r2SCAN meta-GGA run on Sc3Co2Ge4 (No. 12) finished: energy above the ground-state hull = 0.0 meV/atom, atomization energy per atom = 4.78 eV atom⁻¹, Fermi-level density of states = 0.53 per eV per atom, bare electronic specific heat coefficient γ = 11.25 mJ/(mol K²), mass density = 6.09 g/cc
r2SCAN meta-GGA run on MnFeRh4Al2 (No. 123) finished: energy above the ground-state hull = 0.0 meV/atom, atomization energy per atom = 5.42 eV atom⁻¹, Fermi-level density of states = 0.12 per eV per atom, bare electronic specific heat coefficient γ = 2.16 mJ/(mol K²), mass density = 8.91 g/cc
r2SCAN meta-GGA run on La8CoCu2 (No. 12) finished: energy above the ground-state hull = 45 meV/atom, atomization energy per atom = 4.04 eV atom⁻¹, Fermi-level density of states = 0.97 per eV per atom, bare electronic specific heat coefficient γ = 25.1 mJ/(mol K²), mass density = 6.66 g/cc
r2SCAN meta-GGA run on TiRuRhZn (No. 216) finished: energy above the ground-state hull = 52 meV/atom, atomization energy per atom = 5.10 eV atom⁻¹, Fermi-level density of states = 0.69 per eV per atom, bare electronic specific heat coefficient γ = 6.56 mJ/(mol K²), mass density = 9.51 g/cc
r2SCAN meta-GGA run on ScRu2Si (No. 63) finished: energy above the ground-state hull = 42 meV/atom, atomization energy per atom = 6.03 eV atom⁻¹, Fermi-level density of states = 0.46 per eV per atom, bare electronic specific heat coefficient γ = 4.36 mJ/(mol K²), mass density = 7.72 g/cc
r2SCAN meta-GGA run on VRuPt2 (No. 59) finished: energy above the ground-state hull = 43 meV/atom, atomization energy per atom = 6.00 eV atom⁻¹, Fermi-level density of states = 0.58 per eV per atom, bare electronic specific heat coefficient γ = 5.44 mJ/(mol K²), mass density = 15.78 g/cc, ΔH_f (incl. SOC) = -0.414 eV atom⁻¹
r2SCAN meta-GGA run on CuGaAl (No. 129) finished: energy above the ground-state hull = 12 meV/atom, atomization energy per atom = 3.60 eV atom⁻¹, Fermi-level density of states = 0.28 per eV per atom, bare electronic specific heat coefficient γ = 1.98 mJ/(mol K²), mass density = 5.65 g/cc
r2SCAN meta-GGA run on Ti3Pd4P4 (No. 6) finished: energy above the ground-state hull = 25 meV/atom, atomization energy per atom = 4.91 eV atom⁻¹, Fermi-level density of states = 0.19 per eV per atom, bare electronic specific heat coefficient γ = 4.8 mJ/(mol K²), mass density = 6.84 g/cc
r2SCAN meta-GGA run on EuTc(PO4)2 (C2/m) finished: energy above the ground-state hull = 0.0 meV/atom, atomization energy per atom = 5.66 eV atom⁻¹, Fermi-level density of states = 0.28 per eV per atom, bare electronic specific heat coefficient γ = 8.0 mJ/(mol K²), mass density = 4.78 g/cc
r2SCAN meta-GGA run on Sc2Cu4Zn5 (No. 69) finished: energy above the ground-state hull = 66 meV/atom, atomization energy per atom = 3.04 eV atom⁻¹, Fermi-level density of states = 0.36 per eV per atom, bare electronic specific heat coefficient γ = 9.2 mJ/(mol K²), mass density = 6.64 g/cc
r2SCAN+rVV10 run on Bi10Se3 (No. 166) finished: energy above the ground-state hull = 8 meV/atom, atomization energy per atom = 2.74 eV atom⁻¹, Fermi-level density of states = 0.07 per eV per atom, bare electronic specific heat coefficient γ = 2.2 mJ/(mol K²), mass density = 9.05 g/cc, ΔH_f (incl. SOC) = -0.133 eV atom⁻¹
r2SCAN meta-GGA run on Zr2ZnGa (No. 123) finished: energy above the ground-state hull = 78 meV/atom, atomization energy per atom = 4.37 eV atom⁻¹, Fermi-level density of states = 0.77 per eV per atom, bare electronic specific heat coefficient γ = 7.24 mJ/(mol K²), mass density = 7.13 g/cc
r2SCAN+rVV10 run on Mg3InBi (No. 63) finished: energy above the ground-state hull = 82 meV/atom, atomization energy per atom = 2.27 eV atom⁻¹, Fermi-level density of states = 0.31 per eV per atom, bare electronic specific heat coefficient γ = 3.65 mJ/(mol K²), mass density = 5.48 g/cc, ΔH_f (incl. SOC) = -0.129 eV atom⁻¹
r2SCAN meta-GGA run on DyNi4Si (No. 65) finished: energy above the ground-state hull = 0.0 meV/atom, Fermi-level density of states = 0.58 per eV per atom, bare electronic specific heat coefficient γ = 8.28 mJ/(mol K²), mass density = 8.91 g/cc
r2SCAN+U run on CuPt3O6 (No. 65) finished: energy above the ground-state hull = 0.0 meV/atom, Fermi-level density of states = 0.16 per eV per atom, bare electronic specific heat coefficient γ = 3.8 mJ/(mol K²), mass density = 11.06 g/cc, ΔH_f (incl. SOC) = -0.754 eV atom⁻¹
r2SCAN+rVV10 run on YBi5 (Cmmm) finished: energy above the ground-state hull = 146 meV/atom, atomization energy per atom = 3.08 eV atom⁻¹, Fermi-level density of states = 0.63 per eV per atom, bare electronic specific heat coefficient γ = 8.94 mJ/(mol K²), mass density = 10.3 g/cc, ΔH_f (incl. SOC) = -0.244 eV atom⁻¹
r2SCAN meta-GGA run on Zr2VAlN (No. 123) finished: energy above the ground-state hull = 115 meV/atom, atomization energy per atom = 5.81 eV atom⁻¹, Fermi-level density of states = 0.74 per eV per atom, bare electronic specific heat coefficient γ = 8.75 mJ/(mol K²), mass density = 5.77 g/cc
r2SCAN meta-GGA run on Y3ThP4 (No. 65) finished: energy above the ground-state hull = 2 meV/atom, atomization energy per atom = 5.83 eV atom⁻¹, Fermi-level density of states = 0.21 per eV per atom, bare electronic specific heat coefficient γ = 4.00 mJ/(mol K²), mass density = 5.49 g/cc, ΔH_f (incl. SOC) = -1.854 eV atom⁻¹
r2SCAN meta-GGA run on Pd12Ga3Sn (No. 123) finished: energy above the ground-state hull = 51 meV/atom, atomization energy per atom = 4.27 eV atom⁻¹, Fermi-level density of states = 0.73 per eV per atom, bare electronic specific heat coefficient γ = 27.5 mJ/(mol K²), mass density = 11.1 g/cc, ΔH_f (incl. SOC) = -0.452 eV atom⁻¹
r2SCAN meta-GGA run on AgRhF5 (No. 15) finished: energy above the ground-state hull = 7 meV/atom, atomization energy per atom = 3.42 eV atom⁻¹, Fermi-level density of states = 0.31 per eV per atom, bare electronic specific heat coefficient γ = 5.11 mJ/(mol K²), mass density = 5.20 g/cc
r2SCAN meta-GGA run on L10 PdPt (No. 123) finished: energy above the ground-state hull = 8 meV/atom, atomization energy per atom = 4.92 eV atom⁻¹, Fermi-level density of states = 1.62 per eV per atom, bare electronic specific heat coefficient γ = 7.64 mJ/(mol K²), mass density = 16.61 g/cc, ΔH_f (incl. SOC) = -0.040 eV atom⁻¹
r2SCAN+rVV10 run on AcSiBr (R-3m) finished: energy above the ground-state hull = 38 meV/atom, atomization energy per atom = 4.79 eV atom⁻¹, Fermi-level density of states = 0.31 per eV per atom, bare electronic specific heat coefficient γ = 2.16 mJ/(mol K²), mass density = 6.19 g/cc, ΔH_f (incl. SOC) = -1.408 eV atom⁻¹
r2SCAN meta-GGA run on Sr2YMg (No. 99) finished: energy above the ground-state hull = 95 meV/atom, atomization energy per atom = 2.32 eV atom⁻¹, Fermi-level density of states = 0.87 per eV per atom, bare electronic specific heat coefficient γ = 8.16 mJ/(mol K²), mass density = 2.95 g/cc
r2SCAN meta-GGA run on NbVNi (No. 74) finished: energy above the ground-state hull = 44 meV/atom, atomization energy per atom = 5.40 eV atom⁻¹, Fermi-level density of states = 1.10 per eV per atom, bare electronic specific heat coefficient γ = 7.80 mJ/(mol K²), mass density = 8.07 g/cc
r2SCAN meta-GGA run on Ca3Rh6P5 (No. 59) finished: energy above the ground-state hull = 54 meV/atom, atomization energy per atom = 5.04 eV atom⁻¹, Fermi-level density of states = 0.50 per eV per atom, bare electronic specific heat coefficient γ = 16.5 mJ/(mol K²), mass density = 6.49 g/cc
r2SCAN+rVV10 run on CsRbAgCl4 (Cmcm) finished: energy above the ground-state hull = 32 meV/atom, atomization energy per atom = 3.06 eV atom⁻¹, Fermi-level density of states = 0.38 per eV per atom, bare electronic specific heat coefficient γ = 6.23 mJ/(mol K²), mass density = 3.67 g/cc
r2SCAN meta-GGA run on Sc2PdZn (No. 123) finished: energy above the ground-state hull = 5 meV/atom, atomization energy per atom = 4.06 eV atom⁻¹, Fermi-level density of states = 0.62 per eV per atom, bare electronic specific heat coefficient γ = 5.84 mJ/(mol K²), mass density = 5.99 g/cc
r2SCAN meta-GGA run on Zr5CuBi3 (No. 193) finished: energy above the ground-state hull = 0.0 meV/atom, atomization energy per atom = 4.84 eV atom⁻¹, Fermi-level density of states = 0.50 per eV per atom, bare electronic specific heat coefficient γ = 10.53 mJ/(mol K²), mass density = 9.66 g/cc, ΔH_f (incl. SOC) = -0.446 eV atom⁻¹
r2SCAN+rVV10 run on La3GeSe2 (No. 71) finished: energy above the ground-state hull = 0.0 meV/atom, atomization energy per atom = 5.62 eV atom⁻¹, Fermi-level density of states = 0.33 per eV per atom, bare electronic specific heat coefficient γ = 4.68 mJ/(mol K²), mass density = 6.15 g/cc
r2SCAN meta-GGA run on LaNiCuZn (No. 160) finished: energy above the ground-state hull = 19 meV/atom, atomization energy per atom = 3.78 eV atom⁻¹, Fermi-level density of states = 0.75 per eV per atom, bare electronic specific heat coefficient γ = 7.04 mJ/(mol K²), mass density = 7.28 g/cc
r2SCAN meta-GGA run on TiCuAu2 (Pmmn) finished: energy above the ground-state hull = 60 meV/atom, atomization energy per atom = 4.16 eV atom⁻¹, Fermi-level density of states = 0.59 per eV per atom, bare electronic specific heat coefficient γ = 5.52 mJ/(mol K²), mass density = 13.5 g/cc, ΔH_f (incl. SOC) = -0.338 eV atom⁻¹
r2SCAN meta-GGA run on Sr2PdP3 (No. 14) finished: energy above the ground-state hull = 7 meV/atom, atomization energy per atom = 4.02 eV atom⁻¹, Fermi-level density of states = 0.42 per eV per atom, bare electronic specific heat coefficient γ = 5.88 mJ/(mol K²), mass density = 4.59 g/cc